Calculated properties

HfTiS6 (Pm) by r2SCAN with spin–orbit coupling (remark: The undoped crystal's own electrons and holes change the coefficient by 10 μV/K or more up to 10¹⁹ per cm³ at 900 K, and the second set's often at heavier doping and lower temperature too. Those values hang on the gap, and on giving electrons and holes the same relaxation time. r2SCAN usually makes a gap too narrow. HSE06 gives these bands a gap of 1.46 eV) => undoped electrical conductivity over relaxation time along the best-conducting direction at 600 K 0.0050 ×10¹⁸ per Ω m s, undoped electrical conductivity over relaxation time along the best-conducting direction at 900 K 0.15 ×10¹⁸ per Ω m s, second-largest principal value of intrinsic σ/τ at 600 K 0.0021 ×10¹⁸ per Ω m s, second-largest principal value of intrinsic σ/τ at 900 K 0.045 ×10¹⁸ per Ω m s, intrinsic conductivity per relaxation time σ/τ at 600 K along the least conductive axis 0.00015 ×10¹⁸ per Ω m s, intrinsic conductivity per relaxation time σ/τ at 900 K along the least conductive axis 0.0039 ×10¹⁸ per Ω m s
Si<sub>3</sub>N<sub>4</sub> (P6<sub>3</sub>/m), As–vacancy pair moving on the N sublattice, β-phase, singly positive by HSE06 hybrid DFT => E<sub>mig</sub> along [0 0 1] 4.99 eV, highest TS energy among impurity hops 4.08 eV